Computed values

With PET-MAD-S 1.6 (machine-learned potential), we obtain for Ag2BrCl [Fmm2, #42] a cell volume V of 1013 Å³, a number of formula units Z of 8 and a volume per atom of 31.65 Å³.
With r2SCAN+D3(BJ), we obtain for copper indium ditelluride [R3m, #160] a unit cell volume (hexagonal axes) of 356.4 Å³ and a number of atoms in the cell of 12.
Calculations on HfNi3Pt3Ti [Fmmm, #69] with MACE-MPA-0 (machine-learned potential) yield a volume of the conventional unit cell (Z = 8) of 907.0 Å³.
Calculations on ScBe3As3 [P63/mmc] with r2SCAN+rVV10 yield a unit cell volume (Z = 2) of 230.7 Å³ and a volume per atom of 16.48 Å³.
With SevenNet-0 (machine-learned potential), we obtain for calcite-type iron(III) borate [R-3c, #167] a volume of the unit cell (hexagonal axes, Z = 6) of 279.3 Å³.
With SevenNet-0 (machine-learned potential), we obtain for B2 MgAg [Pm-3m] a volume of the conventional unit cell of 37.26 Å³, a number of formula units Z of 1 and a volume per atom of 18.63 Å³.
Calculations on ZrHfSiO6 [P2] with DFT-PBEsol yield a conventional cell volume (Z = 1) of 186.1 Å³.
With DFT-PBEsol, we obtain for CdCl6KRbSn [R3, #146] a unit cell volume (hexagonal axes) of 876.7 Å³ and a number of formula units Z of 3.
Calculations on AuBaLaTe3 [P21/m, #11] with DFT-PBEsol yield a conventional cell volume of 407.8 Å³ and a number of formula units Z of 2.
Calculations on NbTa3W4 [Pmmm, #47] with DFT-PBEsol yield a unit cell volume of 132.2 Å³ and a number of atoms in the cell of 8.
Calculations on Ga2S5Zn2 [P1, #1] with DFT-r2SCAN yield a volume of the conventional unit cell (27 atoms) of 562.4 Å³ and a volume per atom of 20.83 Å³.
With DFT-r2SCAN, we obtain for calcium dioxide [I4/mmm, #139] a unit cell volume (Z = 2) of 71.94 Å³.
Calculations on Hf3Cu [Pm-3m] with PET-OMat-S (machine-learned potential) yield a cell volume (Z = 1) of 78.06 Å³ and a volume per atom of 19.52 Å³.
With DFT-PBE, we obtain for AlB2N3 [Imm2, #44] a conventional cell volume of 88.46 Å³, a number of formula units Z of 2 and a volume per atom of 7.372 Å³.
Calculations on Se4Y3 [Cmmm, #65] with DFT-r2SCAN yield a unit-cell volume of 377.9 Å³ and a number of atoms in the cell of 14.
With DFT-r2SCAN, we obtain for theta-aluminum(III) oxide [C2/m, #12] a conventional cell volume (20 atoms) of 187.3 Å³.
With r2SCAN+rVV10, we obtain for ClF2Ga [C2/m, #12] a unit cell volume of 255.5 Å³ and a number of atoms in the cell of 16.
With DFT-r2SCAN, we obtain for La2Sb4Sr3 [Pc, #7] a unit-cell volume (Z = 2) of 638.6 Å³.
Calculations on Al2B2CrNb3 [P3m1, #156] with DFT-HSE06 yield a unit cell volume (8 atoms) of 112.8 Å³ and a volume per atom of 14.10 Å³.
With DFT-PBEsol, we obtain for Ge9PbSi2 [P3m1, #156] a cell volume (12 atoms) of 282.1 Å³ and a volume per atom of 23.51 Å³.
Calculations on Ga2AlB3As6 [Amm2] with PBE+D3(BJ) yield a volume of the conventional unit cell of 536.4 Å³ and a number of formula units Z of 2.
Calculations on AlCuMo3Nb3 [R3, #146] with r2SCAN+SOC yield a volume of the unit cell (hexagonal axes, 24 atoms) of 381.4 Å³.
Calculations on Sn3Ta2Ti3Zr [Amm2, #38] with r2SCAN+SOC yield a conventional cell volume of 350.7 Å³ and a number of atoms in the cell of 18.
Calculations on GeInY3 [Fmm2, #42] with DFT-r2SCAN yield a cell volume V of 4221 Å³ and a number of formula units Z of 32.